According to GFN1-xTB (tight binding), gallium monoarsenide has a unit cell volume of 192.8 Å³, a number of atoms in the cell of 8 and a volume per atom of 24.10 Å³.
At the BLYP level, B2 TiOs shows a volume of the unit cell (2 atoms) of 30.74 Å³.